According to self-consistent phonons (a learned potential corrected by r²SCAN, on DFT's structure as the potential relaxed it when warm), Ba3AsP2 (space group P-62m) (temperature: 300) has a lowest static frequency in the superlattice at 300 K by SCPH in a potential corrected to r2SCAN of 26 cm⁻¹, a static frequency of the softest mode that doubles the cell at 300 K by SCPH in a potential corrected to r2SCAN of 40 cm⁻¹, a static frequency of the lowest optical mode at Γ at 300 K by SCPH in a potential corrected to r2SCAN of 62 cm⁻¹, an anharmonicity σ, with zero-point motion, at 300 K by SCPH in a potential corrected to r2SCAN of 0.23, a vibrational free energy at 300 K by SCPH in a potential corrected to r2SCAN of -46.3 meV per atom and a vibrational entropy at 300 K by SCPH in a potential corrected to r2SCAN of 244.8 J/(mol K).